First-principles data

At the r²SCAN level, cubic Fe12GaN4 (Im-3, no. 204) shows a magnetic moment of 11.17 μB per formula unit.
According to PBE, monoclinic Ca2Mn3O8 (C2/m, no. 12) has a magnetic moment of 0.00 μB per formula unit.
At the r²SCAN level, NbMnPd6 (P4/mmm) shows a magnetic moment of 0.00 μB per formula unit.
According to rSCAN, MnAu2 (I4/mmm) has a magnetic moment of 4.21 μB per formula unit.
At the r²SCAN level, monoclinic FePt2Ni (C2/m, no. 12) (remark: another spin order may be lower) shows a magnetic moment of 5.15 μB per formula unit.
According to r²SCAN, triclinic K2PbO2 (P-1, no. 2) has a magnetic moment of 0.00 μB per formula unit.
At the PBE level, orthorhombic TiHfZrNbO8 (Pmmm, no. 47) (remark: doubtful: the run may have ended in a false, metastable or unconverged electronic or spin state) shows a magnetic moment of 0.00 μB per formula unit.
According to r²SCAN, monoclinic Li3PdH7 (Cm, no. 8) has a magnetic moment of 0.00 μB per formula unit.
At the r²SCAN level, Li7Rh5Cu2B4 (Cmmm) shows a magnetic moment of 0.00 μB per formula unit.
At the revTPSS level, tetragonal NiTa2O6 (P42/mnm, no. 136) (remark: in its own antiferromagnetic order) shows a magnetic moment of 0.00 μB per formula unit.
At the r²SCAN level, ZrCo6Sn6 (P6/mmm) shows a magnetic moment of 0.00 μB per formula unit.
At the PBE0 level, rhombohedral LaBiMn2O6 (R3, no. 146) shows a magnetic moment of 8.0 μB per formula unit.
At the r²SCAN level, cubic Li2NiIrH6 (Fm-3m, no. 225) shows a magnetic moment of 0.00 μB per formula unit.
According to r²SCAN, cubic Ho3TlN (Pm-3m, no. 221) (remark: 4f moments left out) has a magnetic moment of 0.00 μB per formula unit.
According to r²SCAN, cubic MnCoIrSi (F-43m, no. 216) has a magnetic moment of 5.6 μB per formula unit.
At the r2SCAN+rVV10 level, rhombohedral CsCd (R-3m, no. 166) shows a magnetic moment of 0.00 μB per formula unit.
According to PBE, cubic Cu2S (Fm-3m, no. 225) has a magnetic moment of 0.00 μB per formula unit.
At the r²SCAN level, MgCe (Pm-3m) (remark: doubtful; other calculations of this phase find no net moment) shows a magnetic moment of 0.98 μB per formula unit.
At the r2SCAN+rVV10 level, orthorhombic La7Co2In3 (Cmmm, no. 65) shows a magnetic moment of 0.00 μB per formula unit.
According to r²SCAN, Cu2InAlS4 (I-42m) has a magnetic moment of 0.00 μB per formula unit.
According to r²SCAN, monoclinic Na2GdIO6 (P21/c, no. 14) has a magnetic moment of 0.00 μB per formula unit.
At the r2SCAN+D4 level, 1T-VSe2 (P-3m1, no. 164) shows a magnetic moment of 1.08 μB per formula unit.
According to MS-PBEl, RuCo2GeSi2 (P4mm) (remark: another spin order may be lower) has a magnetic moment of 1.82 μB per formula unit.
At the PBEsol level, trigonal Co3Ir2Ga4Al2 (P-3m1, no. 164) shows a magnetic moment of 0.00 μB per formula unit.
According to r2SCAN+rVV10, RbAl7O2N6 (I-4m2) has a magnetic moment of 0.00 μB per formula unit.
At the r2SCAN+rVV10 level, orthorhombic K2MnS2 (Ibam, no. 72) shows a magnetic moment of 0.00 μB per formula unit.
According to PBEsol, monoclinic Mg2Mn3O8 (C2/m, no. 12) (remark: other calculations of this phase find no net moment) has a magnetic moment of 9.00 μB per formula unit.
At the r2SCAN+D4 level, trigonal WMo2Se2S4 (P3m1, no. 156) shows a magnetic moment of 0.00 μB per formula unit.
At the r²SCAN level, orthorhombic KCaI3 (Cmcm, no. 63) shows a magnetic moment of 0.00 μB per formula unit.
According to r²SCAN, trigonal KLa2Pt3As3 (P3m1, no. 156) has a magnetic moment of 0.00 μB per formula unit.
At the vdW-DF-cx+U+SOC level, rhombohedral CaCe2ZrO6 (R-3, no. 148) (remark: another spin order may be lower) shows a magnetic moment of 1.93 μB per formula unit.
At the revPBE level, hexagonal YMn6Sn2Ge4 (P-6m2, no. 187) (remark: another spin order may be lower) shows a magnetic moment of 12.25 μB per formula unit.